First-principles data

According to DFT-r2SCAN, Ba2Zn3Al4Ge [P-4m2] has a density of 4.83 g/cm³.

At the r2SCAN+rVV10 level, CsGaBr4 [Pnma] shows a distance to the next valence band of 0.00 eV.

At the r2SCAN with HSE06 band edges level, Se-site Cl in Ba2B4Se13 [P21/c] (4e position (0.46, 0.23, 0.94), grown under conditions most conducive to this defect) shows a formation energy with Fermi level at valence band top (charge +1) of 0.56 eV, a formation energy with Fermi level at valence band top (charge 0) of 1.30 eV and a formation energy with Fermi level at valence band top (charge -1) of 2.18 eV.

According to r2SCAN+rVV10, a random substitutional alloy of GexMg1−xSe (x = 0.938) [Pnma] has a formation energy of -0.27 eV per atom.

At the DFT-r2SCAN level, Mg5Ni6Si [Immm] shows a states at the Fermi level per eV per atom of its element (Ni 3d) of 0.70 and a states at the Fermi level per eV per atom of its element (Si 3p) of 0.41.

According to DFT-r2SCAN, LaMg3 [Fm-3m] has a vibrational free energy (50 K) of 29 meV/atom, a vibrational free energy (100 K) of 25 meV/atom, a vibrational free energy (200 K) of 6 meV/atom, a vibrational free energy (298 K) of -25 meV/atom, a vibrational free energy (600 K) of -162 meV/atom and a vibrational free energy (1000 K) of -404 meV/atom.

According to r2SCAN+rVV10, BaSrMgSbP [Cmc21] has a quadrupole coupling size (Sr) of 23.1 MHz, a highest NQR line (Sr) of 3.59 MHz, a field gradient Vzz (Mg) of -1.21 ×10²¹ V/m², a field gradient's asymmetry (Mg) of 0.30, a quadrupole coupling size (Mg) of 5.83 MHz and a highest NQR line (Mg) of 1.72 MHz.

According to r2SCAN+U+rVV10, K2Mn3Cl8 [C2/m] (at T = 300 K) has a frequency below which heat is carried in 100 nm grains (50%) of 38 cm-1 and a frequency below which heat is carried in 100 nm grains (90%) of 112 cm-1.